crystal  symmetry  method  result
Fe₂HfIn  No. 51  DFT-r2SCAN  Vzz at the Hf nucleus 12.8 ×10²¹ V/m²; EFG asymmetry parameter η at the Hf site 0.10; Hf quadrupolar coupling constant CQ (absolute value) 1043 MHz; highest Hf NQR frequency 223 MHz; Vzz at the In nucleus 6.95 ×10²¹ V/m²; EFG asymmetry parameter η at the In site 0.47
Ba₂SrSb₂  No. 14  r²SCAN+rVV10  Vzz at the Sr nucleus 4.13 ×10²¹ V/m²; EFG asymmetry parameter η at the Sr site 0.31; Sr quadrupolar coupling constant CQ (absolute value) 30.5 MHz; highest Sr NQR frequency 5.04 MHz
LaPd₂Cu₃  No. 191  DFT-r2SCAN  Vzz at the La nucleus 13.2 ×10²¹ V/m²; EFG asymmetry parameter η at the La site 0.00; La quadrupolar coupling constant CQ (absolute value) 65.8 MHz; highest La NQR frequency 14.1 MHz; Vzz at the Pd nucleus -8.59 ×10²¹ V/m²; EFG asymmetry parameter η at the Pd site 0.00
AgO (silver(II) oxide)  No. 88  DFT-r2SCAN  Vzz at the O nucleus -9.88 ×10²¹ V/m²; EFG asymmetry parameter η at the O site 0.43; O quadrupolar coupling constant CQ (absolute value) 6.11 MHz; highest O NQR frequency 1.77 MHz
Sr₂Mg₂Pd  No. 15  DFT-r2SCAN  Vzz at the Sr nucleus 1.72 ×10²¹ V/m²; EFG asymmetry parameter η at the Sr site 0.68; Sr quadrupolar coupling constant CQ (absolute value) 12.7 MHz; highest Sr NQR frequency 2.04 MHz; Vzz at the Mg nucleus 1.13 ×10²¹ V/m²; EFG asymmetry parameter η at the Mg site 0.59
Zr₂Ru₄Ga₃  No. 12  DFT-r2SCAN  Vzz at the Zr nucleus 6.03 ×10²¹ V/m²; EFG asymmetry parameter η at the Zr site 0.55; Zr quadrupolar coupling constant CQ (absolute value) 25.7 MHz; highest Zr NQR frequency 7.31 MHz
La₃AsO₇  No. 63  DFT-r2SCAN  Vzz at the As nucleus 12.0 ×10²¹ V/m²; EFG asymmetry parameter η at the As site 0.08; As quadrupolar coupling constant CQ (absolute value) 89.9 MHz; highest As NQR frequency 45.0 MHz
Y₂PdPt₃In₂  No. 156  DFT-r2SCAN  Vzz at the Pd nucleus -5.85 ×10²¹ V/m²; EFG asymmetry parameter η at the Pd site 0.00; Pd quadrupolar coupling constant CQ (absolute value) 93.4 MHz; highest Pd NQR frequency 28.0 MHz
C₁₀H₆CaN₄O₄  No. 141  r²SCAN+rVV10  Vzz at the Ca nucleus 2.81 ×10²¹ V/m²; EFG asymmetry parameter η at the Ca site 0.00; Ca quadrupolar coupling constant CQ (absolute value) 2.77 MHz; highest Ca NQR frequency 0.594 MHz; Vzz at the O nucleus -13.3 ×10²¹ V/m²; EFG asymmetry parameter η at the O site 0.41
ZrTe₂ (zirconium ditelluride)  No. 12  r²SCAN+rVV10  Vzz at the Zr nucleus 7.85 ×10²¹ V/m²; EFG asymmetry parameter η at the Zr site 0.60; Zr quadrupolar coupling constant CQ (absolute value) 33.4 MHz; highest Zr NQR frequency 9.44 MHz
CaNi₂Ge  No. 59  DFT-r2SCAN  Vzz at the Ca nucleus -3.75 ×10²¹ V/m²; EFG asymmetry parameter η at the Ca site 0.15; Ca quadrupolar coupling constant CQ (absolute value) 3.70 MHz; highest Ca NQR frequency 0.790 MHz; Vzz at the Ni nucleus 4.40 ×10²¹ V/m²; EFG asymmetry parameter η at the Ni site 0.34
WP₄O₁₃  No. 2  r²SCAN+rVV10  Vzz at the W nucleus 17.6 ×10²¹ V/m²; EFG asymmetry parameter η at the W site 0.99
Gd2Fe17N3  R-3m  DFT-r2SCAN  Vzz at the Gd nucleus 12.7 ×10²¹ V/m²; EFG asymmetry parameter η at the Gd site 0.00; Gd quadrupolar coupling constant CQ (absolute value) 390 MHz; highest Gd NQR frequency 195 MHz; Vzz at the N nucleus -1.94 ×10²¹ V/m²; EFG asymmetry parameter η at the N site 0.07
Pd2AuSb  P4/mmm  DFT-r2SCAN  Vzz at the Pd nucleus -2.63 ×10²¹ V/m²; EFG asymmetry parameter η at the Pd site 0.00; Pd quadrupolar coupling constant CQ (absolute value) 42.0 MHz; highest Pd NQR frequency 12.6 MHz; Vzz at the Sb nucleus 1.78 ×10²¹ V/m²; EFG asymmetry parameter η at the Sb site 0.00
NaRhBi  P4/nmm  DFT-r2SCAN  Vzz at the Na nucleus -0.41 ×10²¹ V/m²; EFG asymmetry parameter η at the Na site 0.00; Na quadrupolar coupling constant CQ (absolute value) 1.02 MHz; highest Na NQR frequency 0.510 MHz; Vzz at the Rh nucleus 0.24 ×10²¹ V/m²; EFG asymmetry parameter η at the Rh site 0.00
ZrFe₄Al  No. 216  DFT-r2SCAN  Vzz at the Zr nucleus 0.00 ×10²¹ V/m²; Vzz at the Fe nucleus -7.24 ×10²¹ V/m²; EFG asymmetry parameter η at the Fe site 0.00; Vzz at the Al nucleus 0.00 ×10²¹ V/m²